Computed values

tetragonal Nb2SiP (P4mm, no. 99) by PET-OMat-S (machine-learned potential) → unit cell volume (Z = 1) 63.52 Å³, volume per atom 15.88 Å³